We ran r2SCAN on Ba$_2$Ca$_2$Zn [#139] and found that its magnetisation is 0.020 T and its spin polarisation at Fermi level is -13 %. We ran r2SCAN+U on cubic SrVO3 [Pm-3m] and found that its magnetisation is 0.21 T and its spin polarisation at Fermi level is 100 %. We ran r2SCAN on Zr$_6$FeZn$_2$ [#189] and found that its magnetisation is 0.022 T and its spin polarisation at Fermi level is -25 %. We ran r2SCAN+rVV10 on KAg2AmTe4 [I4mm] and found that its magnetisation is 0.34 T and its spin polarisation at Fermi level is 80 %. When Sr$_2$CdTcO$_6$ [#2] is calculated with r2SCAN, the magnetisation is 0.086 T and the spin polarisation at Fermi level is 100 %. When Sc12Cr5C15 [P-62m] is calculated with r2SCAN, the magnetisation is 0.046 T and the spin polarisation at Fermi level is -16 %. When YFe$_2$Si$_2$B [#123] is calculated with r2SCAN, the magnetisation is 0.48 T and the spin polarisation at Fermi level is -32 %. We ran r2SCAN+U on CaCd2NpO6 [R3] and found that its magnetisation is 0.082 T.